According to PBEsol, V2SiN2S2 [P-6m2] has a cell volume V of 79.44 Å³ and a number of atoms in the cell of 7.
According to PET-MAD-S 1.6 (machine-learned potential), double perovskite LiLa₂TaO₆ has a volume of the conventional unit cell (Z = 2) of 255.7 Å³.
According to r2SCAN, ordered LiBa₀.₅Sr₀.₅Sb [No. 164] has a unit cell volume of 180.5 Å³ and a number of atoms in the cell of 6.
At the PET-MAD-S 1.6 (machine-learned potential) level, CdHgSe2 [Cm] shows a cell volume of 469.2 Å³ and a number of formula units Z of 4.